Computed values

Formula; Symmetry; Method; Minimum Pt–F interatomic distance [angstrom]; Minimum Ag–F interatomic distance [angstrom]
Ag₂F₆Pt; R-3, #148; r²SCAN+rVV10; 1.95; 2.45